MACE-MPA-0 (machine-learned potential) run on ordered Hf0.5Ti0.5NiSi2 (Pm, No. 6) finished: unit cell volume = 113.8 Å³, number of atoms in the cell = 8
SCAN run on NdAlGe (I41md) finished: unit-cell volume = 263.5 Å³, number of atoms in the cell = 12